- Cs₄H₃Br (Pmmm): vdW-DF3-opt2 unit cell volume (8 atoms) 290.9 Å³
- BaOs2B2 (Fddd): DFT (r2SCAN) unit cell volume 646.0 Å³, number of atoms in the cell 40